DFT (LDA) gives MgCu2SiSe4 (I-42m, #121) a unit-cell volume (Z = 2) of 345.2 Å³ and a volume per atom of 21.58 Å³.
r²SCAN+D3(BJ) gives CSe2 (Pnma, #62) a unit-cell volume (Z = 4) of 350.6 Å³ and a volume per atom of 29.22 Å³.
RPBE gives orthorhombic SrPbO3 (Pnma) a unit-cell volume of 317.4 Å³ and a number of formula units Z of 4.
PET-OMAD-S (machine-learned potential) predicts that MoB2 (P63/mmc, #194) has a unit-cell volume of 108.1 Å³, a number of atoms in the cell of 12 and a volume per atom of 9.005 Å³.
rVV10 gives Hf3S3Se2Te (R3) a unit-cell volume (hexagonal axes, Z = 3) of 685.4 Å³.
DFT (r2SCAN) gives InAl2PAs2 (Immm, #71) a unit-cell volume (Z = 2) of 228.3 Å³ and a volume per atom of 19.02 Å³.
DFT (PBEsol) gives Ba3ScSn2O9 (P-3m1, #164) a unit-cell volume (15 atoms) of 212.6 Å³.
PET-OMat-S (machine-learned potential) predicts that V2W4C3N3 (P3m1, #156) has a unit-cell volume (12 atoms) of 120.3 Å³.
DFT (PBEsol) gives Ag2SiS3 (P21/c, #14) a unit-cell volume (24 atoms) of 492.0 Å³.
DFT (r2SCAN) predicts that W3Rh5 (Amm2) has a unit-cell volume (Z = 2) of 229.6 Å³ and a volume per atom of 14.35 Å³.
BLYP predicts that Ca2ZrSnO6 (Amm2, #38) has a unit-cell volume of 318.1 Å³ and a number of atoms in the cell of 20.
DFT (PBEsol) predicts that Ni2CuAl4 (Cm, #8) has a unit-cell volume of 182.7 Å³ and a number of atoms in the cell of 14.